Formula; Space group; Functional; Result
In₄CuAg; I422; GGA-PBE; "unit cell volume 260.7 Å³; number of atoms in the cell 12; volume per atom 21.73 Å³"
Hg₂Mg₄Se₄TeS; Cm; GGA-PBEsol; "unit cell volume 656.8 Å³; number of formula units Z 2; volume per atom 27.37 Å³"
NbRaO₃F; Cmc2₁; r²SCAN; "unit cell volume 394.6 Å³; number of atoms in the cell 24; volume per atom 16.44 Å³"
Ga₂In₂S₃Se; P3m1; PBE+D3(BJ); unit cell volume (8 atoms) 196.2 Å³
SrNaS; P4/nmm; r²SCAN; "unit cell volume 190.1 Å³; number of formula units Z 2"
α-tin; Fd3̄m; PET-OMat-S (machine-learned potential); "unit cell volume 294.6 Å³; number of atoms in the cell 8; volume per atom 36.82 Å³"
Zr₂CN; R3̄m; GGA-PBE; unit cell volume (hexagonal axes, Z = 3) 151.4 Å³
In₂Ti₅Sb; I4/mmm; r²SCAN; "unit cell volume 292.8 Å³; number of formula units Z 2; volume per atom 18.30 Å³"
PtCuMo; I4mm; OFR2; "unit cell volume 83.38 Å³; number of formula units Z 2"
sodium disulfide (NaS); C2/m; vdW-DF-cx; unit cell volume (8 atoms) 172.2 Å³
silica (SiO₂); Pm; GGA-PBE; unit cell volume (Z = 6) 234.7 Å³
RbCd₄P₂Bi; C2/m; PET-OMAD-S (machine-learned potential); "unit cell volume 436.7 Å³; number of formula units Z 2"
Rb3ReN3; C2/m; r²SCAN; unit cell volume (Z = 4) 612.4 Å³
ordered In₀.₅Al₀.₅Te; P6̄m2; PBE+D3(BJ); "unit cell volume 261.1 Å³; number of atoms in the cell 8"
Zr₄CN₃; C2/m; r²SCAN; unit cell volume (16 atoms) 197.1 Å³
HgPbF₄; I4₁/amd; optB86b-vdW; unit cell volume (Z = 4) 380.6 Å³